| Compound | Space group | System | Functional | Remark | Defect formation energy [eV] |
|---|---|---|---|---|---|
| Nb₂V₃Al | R3̄m | Vac_Nb (q = 0), 24-site supercell, all Δμ = 0 relative to the elemental phases | MACE-MPA-0 (machine-learned potential) | - | 3.97 |
| Pt₃Cu₅ | R3̄m | V_Pt (q = 0), 32-atom supercell, Cu-rich conditions | DFT-r2SCAN | - | 1.53 |
| TaVRh6 | P4/mmm | neutral H interstitial, 32-atom cell, from the pure elements | PET-OMAD-S (machine-learned potential) | - | 0.10 |
| ordered TiGe₀.₅Si₀.₅ | Amm2 | V_Si (q = 0), Si-rich limit | DFT-r2SCAN | - | 2.20 |
| Mg₄Ag₂Cu | R3̄m | V_Ag (q = 0), 28-site supercell, all Δμ = 0 relative to the elemental phases | PET-OMAD-S (machine-learned potential) | - | 0.87 |
| Sc₂Co₃Pt | P6₃/mmc | V_Sc (q = 0), 36-site supercell, all Δμ = 0 relative to the elemental phases | DFT-HSE06 | doubtful: it includes the strain energy of another functional's geometry | 2.47 |
| TiMo₃S₅Se₃ | Cm | S_Mo (q = 0) (site 2 of 3), 24-site supercell, all Δμ = 0 relative to the elemental phases | rVV10 | doubtful: this method may have relaxed the cell to another structure than the given one | 5.20 |
| Ba₃Sc₂Sb₄ | C2/m | V_Sb (q = 0) (3-fold site), 36-site supercell, all Δμ = 0 relative to the elemental phases | DFT-HSE06 | doubtful: it includes the strain energy of another functional's geometry | 3.75 |
| HfFe₆Ga₆ | Immm | V_Ga (q = 0) (site 2 of 3), 26-site supercell, all Δμ = 0 relative to the elemental phases | DFT-HSE06 | doubtful: it includes the strain energy of another functional's geometry | 2.29 |
| Ti₂WAl | P4/mmm | Al_W (q = 0), 32-site supercell, all Δμ = 0 relative to the elemental phases | PET-OMat-S (machine-learned potential) | - | -0.68 |
| molybdenum(IV) selenide | P6₃/mmc | V_Se (q = 0), Se-rich limit | HSE06+D3 | - | 3.25 |
| La₃CuGeS₇ | P6₃ | V_S (q = 0), S-rich growth conditions, 6c site at fractional coordinates (0.11, 0.59, 0.73) | DFT-r2SCAN | - | 2.02 |
| GaAl₂BP₄ | P3m1 | V_B (q = 0), 32-site supercell, all Δμ = 0 relative to the elemental phases | MACE-MPA-0 (machine-learned potential) | doubtful: the cell, or its vacuum, may be too small for this result | 0.18 |
| HfPd₄In₃ | I4/mmm | Pd_Hf (q = 0), 32-site supercell, all Δμ = 0 relative to the elemental phases | PET-OMAD-S (machine-learned potential) | - | 0.96 |
| In₅GaN₅Sb | P3m1 | V_N (q = 0) (site 2 of 5), 36-site supercell, all Δμ = 0 relative to the elemental phases | DFT-PBEsol | - | 1.49 |
| Y8Co5 | P21/c | neutral Y vacancy, site 4e at 0.48 0.68 0.82, Y-rich | DFT-r2SCAN | - | 1.72 |
| Ni₉In₂Sb | P4/mmm | V_In (q = 0), 48-site supercell, all Δμ = 0 relative to the elemental phases | DFT-r2SCAN | - | 2.66 |
| Ti₃Pt₅ | P4/mmm | V_Pt (q = 0) (next to 5 Pt and 5 Ti), 32-atom supercell, Pt-rich conditions | DFT-r2SCAN | - | 1.83 |
| LiBiSiO4 | Pnma | neutral Si vacancy, Si-rich | DFT-r2SCAN | - | 10.76 |
| HfNi₄Si₂ | P4₂/mnm | Hf_Ni (q = 0), 28-site supercell, all Δμ = 0 relative to the elemental phases | mBEEF | doubtful: it includes the strain energy of another functional's geometry | 0.66 |
| VW₂Si₆ | C222 | Vac_V (q = 0), 36-site supercell, all Δμ = 0 relative to the elemental phases | r2SCAN+SOC | - | 3.11 |
| Mg3MnN3 | P-3 | neutral N vacancy, 42-atom cell, from the pure elements | DFT-r2SCAN | - | 2.89 |
| CrCoAl₅ | P4/mmm | V_Cr (q = 0), 28-site supercell, all Δμ = 0 relative to the elemental phases | DFT-PBEsol | - | 0.15 |
| t-lanthanum orthovanadate | - | Vac_O (q = 0), O-rich limit | DFT-r2SCAN | - | 5.68 |